Computed values

Compound  Symmetry  Theory  Result
tetragonal TiNbCP  P4/mmm  r2SCAN+D3(BJ)  volume of the unit cell 52.31 Å³; number of formula units Z 1; volume per atom 13.08 Å³
trigonal SiGe  P$\bar{3}$m1  CHGNet 0.3.0 (machine-learned potential)  volume of the unit cell 88.09 Å³; number of formula units Z 2; volume per atom 22.02 Å³
tetragonal VNi  P4/mmm  PBE  volume of the unit cell 23.80 Å³; number of formula units Z 1
monoclinic CuCdI$_{3}$  C2/m  rVV10  volume of the unit cell (Z = 4) 674.1 Å³
KLi2Sb  R-3m  mBEEF  volume of the unit cell (hexagonal axes, Z = 3) 330.0 Å³
monoclinic Cr$_{2}$O$_{3}$F  P2$_{1}$  r2SCAN+U  volume of the unit cell (12 atoms) 119.4 Å³
trigonal SrAlSiH  P3m1  r2SCAN  volume of the unit cell (Z = 1) 76.56 Å³
trigonal Ta$_{4}$NbVC$_{2}$N$_{4}$  P3m1  MACE-MPA-0 (machine-learned potential)  volume of the unit cell (Z = 1) 128.9 Å³
UFeAl  Amm2  r2SCAN  volume of the unit cell (Z = 6) 312.3 Å³; volume per atom 17.35 Å³
orthorhombic TiAgB  Cmcm  HSE06  volume of the unit cell 150.8 Å³; number of atoms in the cell 12
Ca4TeSI2  P2/m  r2SCAN+SOC  volume of the unit cell 241.2 Å³; number of formula units Z 1
rhombohedral Si$_{2}$Ge$_{3}$  R3m  r2SCAN  volume of the unit cell (hexagonal axes) 647.9 Å³; number of formula units Z 6
triclinic Sr$_{3}$Mg$_{3}$Sn$_{2}$O  P1  r2SCAN  volume of the unit cell (Z = 1) 240.0 Å³
Mn15Co21Zn2  P-1  r2SCAN  volume of the unit cell (Z = 1) 445.0 Å³; volume per atom 11.71 Å³
orthorhombic LiAu$_{3}$Al$_{4}$Ge  Imm2  PBEsol  volume of the unit cell (Z = 2) 326.9 Å³
tetragonal Mg$_{4}$Hg$_{11}$TiSe$_{16}$  I$\bar{4}$2m  r2SCAN+rVV10  volume of the unit cell (Z = 2) 1799 Å³